{"formula": "Y12Ru6Sn intermetallic", "sg": "Im-3", "xc": "r2SCAN meta-GGA", "μ0M [T]": 0.047, "spin polarization of the density of states at the Fermi level [%]": -9}
{"formula": "Sc3ZrFe8 intermetallic", "sg": "R3m", "xc": "r2SCAN meta-GGA", "μ0M [T]": 0.91, "spin polarization of the density of states at the Fermi level [%]": 23}
{"formula": "Tl3CeSb2Se6", "sg": "C2/m", "xc": "r²SCAN+rVV10", "μ0M [T]": 0.033}
{"formula": "K2MoBrCl6", "sg": "P1", "xc": "r²SCAN+U+rVV10", "μ0M [T]": 0.037}
{"formula": "Ni4As3SeS4", "sg": "R3", "xc": "r2SCAN meta-GGA", "μ0M [T]": 0.060, "spin polarization of the density of states at the Fermi level [%]": -32}
{"formula": "CuPtSbO6", "sg": "P-31c", "xc": "r2SCAN meta-GGA", "μ0M [T]": 0.24, "spin polarization of the density of states at the Fermi level [%]": -94}
{"formula": "CrRuRh4 intermetallic", "sg": "C2/m", "xc": "r2SCAN meta-GGA", "μ0M [T]": 0.15, "spin polarization of the density of states at the Fermi level [%]": 23}
{"formula": "Eu2ZnCoO2S2", "sg": "P3m1", "xc": "r2SCAN meta-GGA", "μ0M [T]": 0.90, "spin polarization of the density of states at the Fermi level [%]": 100}